PET-OMAD-S (machine-learned potential) run on mercury scandium gold silicide HgScAu2Si2 (P-6m2) finished: unit cell volume (Z = 1) = 106.9 Å³
PET-OMAD-S (machine-learned potential) run on CaAlSiH (P3m1) finished: unit cell volume (4 atoms) = 66.90 Å³, volume per atom = 16.73 Å³
r2SCAN run on lithium actinium mercury germanide LiAc4HgGe2 (R-3m) finished: unit cell volume (hexagonal axes) = 744.7 Å³, number of formula units Z = 3
r2SCAN run on Ta3SiGe5 (C2) finished: unit cell volume = 283.6 Å³, number of atoms in the cell = 18
PBEsol run on intermetallic Sr5In (R32) finished: unit cell volume (hexagonal axes, Z = 3) = 784.5 Å³
r2SCAN run on intermetallic PtZn3 (I4/mmm) finished: unit cell volume (Z = 4) = 223.4 Å³
r2SCAN run on intermetallic CoAuSn2 (P-3m1) finished: unit cell volume = 77.48 Å³, number of atoms in the cell = 4
LDA run on intermetallic AgCd (P4/mmm) finished: unit cell volume = 34.75 Å³, number of atoms in the cell = 2
PBEsol run on indium aluminum phosphide In5Al3P8 (R3m) finished: unit cell volume (hexagonal axes) = 1126 Å³, number of formula units Z = 3
PET-OMat-S (machine-learned potential) run on Zr2Co3Al (R-3m) finished: unit cell volume (hexagonal axes, 18 atoms) = 259.2 Å³, volume per atom = 14.40 Å³
MACE-MPA-0 (machine-learned potential) run on Nb2Ir2In (P4/mbm) finished: unit cell volume (Z = 2) = 177.0 Å³
r2SCAN+D3(BJ) run on CsRbHfCl2I4 (Cm) finished: unit cell volume = 691.2 Å³, number of atoms in the cell = 18
r2SCAN+rVV10 run on MgZrO3 (R-3) finished: unit cell volume (hexagonal axes, Z = 6) = 344.4 Å³, volume per atom = 11.48 Å³
PBE run on intermetallic PtNiCu2Al4 (Pmmm) finished: unit cell volume = 107.5 Å³, number of atoms in the cell = 8, volume per atom = 13.44 Å³
r2SCAN run on ordered PbS0.375Se0.625 (P2/m) finished: unit cell volume = 454.8 Å³, number of atoms in the cell = 16
r2SCAN run on MgAg2SnTe3Se (Cm) finished: unit cell volume = 511.0 Å³, number of formula units Z = 2
PBEsol run on scandium titanium nitride ScTiN2 (R-3m) finished: unit cell volume (hexagonal axes) = 121.0 Å³, number of formula units Z = 3, volume per atom = 10.08 Å³
r2SCAN+rVV10 run on lanthanum germanide La4Ge3 (I-43d) finished: unit cell volume = 816.8 Å³, number of formula units Z = 4
PET-OMat-S (machine-learned potential) run on MnP-type FeAs (Pnma) (remark: not the ground state) finished: unit cell volume = 106.9 Å³, number of formula units Z = 4
PBEsol run on CuPt-ordered In0.5Ga0.5P finished: unit cell volume (hexagonal axes) = 272.5 Å³, number of atoms in the cell = 12
PET-OMAD-S (machine-learned potential) run on Hf2Si2PI (P4mm) finished: unit cell volume (6 atoms) = 117.3 Å³
SevenNet-l3i5 (machine-learned potential) run on titanium monoselenide (Pnma) finished: unit cell volume (8 atoms) = 141.6 Å³
LDA run on gold zinc tin telluride Au2ZnSnTe4 (I-4) finished: unit cell volume = 480.7 Å³, number of formula units Z = 2
HSE06 run on calcium magnesium molybdenum oxide CaMgMo2O8 (C2/m) finished: unit cell volume (Z = 2) = 358.8 Å³, volume per atom = 14.95 Å³